{"compound": "Sr3Au4Al4", "space_group": "I-43m", "method": "r2SCAN", "DOS at EF with SOC [per eV per atom]": 0.59}
{"compound": "Fm-3m Al(100) deposited on P4/nmm PrOCl(001)", "method": "r2SCAN+rVV10", "minimum distance across the interface d_min [Å]": 3.20, "interfacial dipole [eV]": 0.323}
{"compound": "EuCo9Si2", "space_group": "I41/amd", "method": "r2SCAN", "calculated density [g/cm^3]": 8.26, "energy above the lowest-energy combination of other phases [meV atom⁻¹]": 95, "E_coh [eV per atom]": 4.65, "D(EF) [per eV per atom]": 0.88}
{"compound": "La2(SeO3)3", "space_group": "P-1", "method": "r2SCAN", "O 2p electron count per atom (filled states)": 4.8, "O 2p-band center vs. VBM (occupied states) [eV]": -2.33}
{"compound": "BaZrO3", "space_group": "Cmmm", "method": "r2SCAN", "calculated density [g/cm^3]": 6.018, "mean nearest-neighbor separation [Å]": 2.211, "a [Å]": 5.937, "lattice constant b [Å]": 12.43, "unit cell dimension c [Å]": 4.135, "⟨d⟩ from the O site to its 2 NNs [Å]": 2.107, "experiment": "BaZrO3 (cubic perovskite, Pm-3m): density 6.23 g/cm³ (theoretical density)"}
{"compound": "SrIr4In8", "space_group": "I4/mmm", "method": "r2SCAN", "average partial charge on strontium by Bader partitioning [e]": 1.36, "average partial charge on iridium by Bader partitioning [e]": -1.11, "average partial charge on indium by Bader partitioning [e]": 0.39}
{"compound": "Ca3Np2PuN6", "space_group": "C2/m", "method": "r2SCAN", "average Bader volume per Ca atom [Å³]": 12.4, "average Bader volume per Np atom [Å³]": 17.0, "average Bader volume per Pu atom [Å³]": 17.2, "average Bader volume per N atom [Å³]": 15.5}
{"compound": "Cu8ZnAl2", "space_group": "P-1", "method": "r2SCAN", "spectral position of the reflectivity minimum [nm]": 520, "reflectivity at the dip [%]": 41}
{"compound": "zinc-blende ZnS", "system": "chlorine-sodium pair (Cl_S–Na_Zn)", "method": "r2SCAN", "ΔE relative to the closest pair (lowest found, q = 0, d = 4.47 Å) [eV]": 0.55}
{"compound": "Au3VTe4", "space_group": "P-43m", "method": "rev-vdW-DF2", "remark": "doubtful", "electron band mass [mₑ]": 1.41}
{"compound": "TiTaSe4", "space_group": "P2/m", "method": "r2SCAN+rVV10", "Ti 3d electron count per atom (filled states)": 2.7, "DOS-weighted average of E − EF over occupied Ti 3d states [eV]": -3.01, "Ta 5d electron count per atom (filled states)": 3.8, "Se 4p electron count per atom (filled states)": 4.4, "DOS-weighted average of E − EF over occupied Se 4p states [eV]": -3.49}
{"compound": "R3m BaTiO3(11-20)/I41/a BaMoO4(001) heterojunction", "method": "r2SCAN+rVV10 with HSE06 band edges", "band offset VBM(BaTiO3) − VBM(BaMoO4) [eV]": 1.01, "band offset CBM(BaTiO3) − CBM(BaMoO4) [eV]": -0.84}
{"compound": "Ho2Ge2O7 pyrogermanate", "method": "r2SCAN", "DOS effective mass md* of the conduction band [mₑ]": 0.44, "effective density of states for electrons at room temperature [per cm³]": 7.4e+18, "energy separation to the next conduction band [eV]": 1.10, "hole eff. mass [mₑ]": 15, "mh* (DOS) [mₑ]": 15, "Nv at room temperature [per cm³]": 1.5e+21}
{"compound": "In2Ru", "space_group": "P4/mmm", "method": "PBEsol", "mean atomic volume [Å^3/atom]": 20.6}
{"compound": "BaMn2FeH8", "space_group": "P-3", "method": "r2SCAN", "formation energy [eV per atom]": -0.30}
{"compound": "Pt3Sn2Sb", "space_group": "Cmcm", "method": "r2SCAN", "volume-normalized absorption cross section of a small nanosphere in water (400–700 nm) [μm²/μm³]": 19, "volume-normalized absorption cross section of a small nanosphere in water (700–1350 nm) [μm²/μm³]": 5.9}